Simulation summary

Q: What does PET-OMAD-S (machine-learned potential) give for tetragonal RuRh₃ in #139?
A: The cell volume (Z = 4) is 215.0 Å³.

Task: estimate the r²SCAN result for InSn2 in I4/mmm.
Answer: unit cell volume (6 atoms) 162.7 Å³ and volume per atom 27.11 Å³

Task: estimate the MEAM (force field) result for tetragonal MnFe in #123.
Answer: conventional cell volume 24.16 Å³ and number of formula units Z 1

Task: estimate the PET-OMat-S (machine-learned potential) result for trigonal GaAl₂PAs₂ in #156.
Answer: unit cell volume 135.9 Å³, number of atoms in the cell 6 and volume per atom 22.65 Å³

Q: What does r²SCAN+U+rVV10 give for monoclinic KNiFe₂Cl₈ in #12?
A: The unit-cell volume (Z = 2) is 602.9 Å³.

Q: What does PBEsol give for cubic Al₃GaN₄ in #215?
A: The cell volume V is 85.58 Å³ and the number of formula units Z is 1.

Task: estimate the optB88-vdW result for trigonal RuMo in #164.
Answer: volume of the conventional unit cell (4 atoms) 60.29 Å³

Q: What does SCAN+rVV10 give for beta-PbO₂ in #136?
A: The cell volume V (Z = 2) is 84.00 Å³.

Q: What does r²SCAN+rVV10 give for rhombohedral HgSnF₆ in #148?
A: The cell volume (hexagonal axes, 24 atoms) is 348.2 Å³.

Task: estimate the PBEsol result for C14 TiMn₂.
Answer: volume of the unit cell 145.9 Å³ and number of formula units Z 4

Q: What does r²SCAN give for tetragonal Li₂AlGaSe₄ in #82?
A: The unit-cell volume is 371.4 Å³, the number of atoms in the cell is 16 and the volume per atom is 23.21 Å³.

Task: estimate the PBE result for zinc-blende InSb.
Answer: unit cell volume (8 atoms) 291.7 Å³

Task: estimate the r²SCAN result for orthorhombic SrCa₂As₂P in #38.
Answer: conventional cell volume 652.2 Å³ and number of formula units Z 4

Task: estimate the PET-OMat-S+D3(BJ) (machine-learned potential) result for half-Heusler VRuSb.
Answer: unit cell volume 213.5 Å³ and number of atoms in the cell 12

Task: estimate the PET-OMAD-S (machine-learned potential) result for epsilon-FeSi-type NiSi.
Answer: volume of the unit cell (8 atoms) 89.32 Å³ and volume per atom 11.16 Å³

Q: What does r²SCAN give for monoclinic Ta₂Nb₂AsP₃ in #8?
A: The cell volume is 259.8 Å³ and the number of formula units Z is 2.